{"formula": "dhcp Al", "sg": "P6_3/mmc, hexagonal", "xc": "rSCAN", "volume of the unit cell (4 atoms) [Å³]": 64.29, "volume per atom [Å³]": 16.07}
{"formula": "Ti3Cu2AgS8", "sg": "R-3m, rhombohedral", "xc": "PBEsol", "unit cell volume (hexagonal axes) [Å³]": 740.7, "number of formula units Z": 3}
{"formula": "ScMgPdAu", "sg": "F-43m, cubic", "xc": "r2SCAN", "unit cell volume (Z = 4) [Å³]": 281.4}
{"formula": "Ti3Mg5", "sg": "Pmmm, orthorhombic", "xc": "MACE-MPA-0 (machine-learned potential)", "cell volume (8 atoms) [Å³]": 160.3}
{"formula": "Si", "sg": "C2/m, monoclinic", "xc": "r2SCAN", "unit-cell volume [Å³]": 2972, "number of atoms in the cell": 148}
{"formula": "LiV2O5", "sg": "C2, monoclinic", "xc": "r²SCAN+U", "unit cell volume [Å³]": 388.5, "number of formula units Z": 4, "volume per atom [Å³]": 12.14}
{"formula": "PbCa3S4", "sg": "Cmmm, orthorhombic", "xc": "HSE06", "unit cell volume [Å³]": 386.7, "number of atoms in the cell": 16}
{"formula": "BaHgTe2", "sg": "R-3m, rhombohedral", "xc": "r²SCAN+rVV10", "unit cell volume (hexagonal axes) [Å³]": 630.2, "number of atoms in the cell": 12}